DFT results

Mn2HfTe4 in C2/m by r²SCAN+rVV10 => formation energy -0.69 eV per atom
PtNi₄Ti in P6/mmm by r²SCAN => electron occupation of the 3d subshell per titanium atom 2.9, band center ε_3d − E_F of occupied Ti states -2.68 eV, electron occupation of the 3d subshell per nickel atom 8.8, band center ε_3d − E_F of occupied Ni states -2.03 eV, electron occupation of the 5d subshell per platinum atom 9.0, band center ε_5d − E_F of occupied Pt states -4.28 eV
PdK₂S₂ in Cmc2₁ by r²SCAN (remark: doubtful) => hole effective mass (harmonic mean over directions) 1.576 mₑ
SnInCa in P6₃mc, (10-13) facet by r²SCAN => surface energy γ 0.52 J/m^2